Simulation summary

Crystal & Space group & System & Functional & Remark & Result & observed \\
\hline
Mo$_2$S$_3$Se & C2/m, no. 12 & 2D sheet, 1-layer & r2SCAN+D3(BJ) & - & cleaving energy 0.44 J m⁻² & - \\
ilmenite sodium antimonate & R$\bar{3}$, no. 148 & - & a calculation of effective masses (r2SCAN on HSE06's structure, without spin-orbit coupling) & - & ⟨m$_h$*⟩ 9.57 m_e; m*$_{DOS}$,e 0.42 m_e; minimum directional electron effective mass 0.37 m_e; electron effective mass in the heaviest direction 0.57 m_e; CB to CB+1 separation ΔE at the CBM k-point 3.41 eV; hole density-of-states effective mass 20.65 m_e & - \\
rhombohedral germanium telluride & - & - & SevenNet-l3i5 (machine-learned potential) & - & E$_{form}$ -0.10 eV per atom & formation enthalpy = -7.8 kcal/mol (298 K) \\
Bi$_2$NbVO$_8$ & I$\bar{4}$m2, no. 119 & - & LDA+U & doubtful & conduction-band effective mass 2.13 m_e & - \\